Computed values

Compound  Symmetry  System  Functional  Remark  Result
BiSbTe2S  R3m, no. 160  -  r2SCAN+rVV10 and r2SCAN  -  mean electronic permittivity 20.49
CuAl2-type diiron boride  -  isolated In solute atom  r2SCAN meta-GGA  it replaces Fe  heat of solution at saturation 2.49 eV; change of volume 8.6 Å³ per solute atom
Fe-Rh-Ir compound FeRhIr6  P4/mmm, no. 123  -  r2SCAN meta-GGA  -  sizes of spin moments (with spin-orbit coupling, Fe) 3.18 μB
Ca-Ir-Zn compound Ca3Ir2Zn3  Cmcm, no. 63  -  r2SCAN meta-GGA  -  absorption of a small sphere in water (400 to 700 nm) 18 μm²/μm³; absorption of a small sphere in water (700 to 1350 nm) 5.6 μm²/μm³
calcium scandate  Pnma, no. 62  -  r2SCAN meta-GGA  without LO-TO splitting  top optical phonon 692 cm⁻¹
Ba3La2(CO3)5F2  C2/m  -  r2SCAN meta-GGA  without LO-TO splitting  top optical phonon 1538 cm⁻¹
BaLa2ZnS5  I4/mcm  electrons  HSE06+SOC  -  highest power factor over relaxation time (300 K) 3.1 ×10¹⁰ W/(m K² s); highest power factor over relaxation time (600 K) 9.2 ×10¹⁰ W/(m K² s); highest power factor over relaxation time (900 K) 16 ×10¹⁰ W/(m K² s)
chalcopyrite InGaSb2  -  (101) face, half a layer of Sb termination above Ga  r2SCAN+rVV10  -  surface energy 0.75 J/m²